First-principles data

Compound & Symmetry & Theory & Remark & Result \\
\hline
tetragonal Cd₂Pt₃ & No. 83 & r²SCAN & - & magnetic moment 0.00 μB per formula unit \\
orthorhombic Co₂RhNiMg₄Sb₄ & No. 23 & HISS & another spin order may be lower & net magnetic moment 3.66 μB/formula unit \\
ErSF & P4/nmm & r²SCAN & 4f moments left out & total magnetic moment 0.00 μB/formula unit \\
tetragonal ZnNi₅Sb & No. 123 & r²SCAN & - & total spin moment per formula unit 0.00 μB \\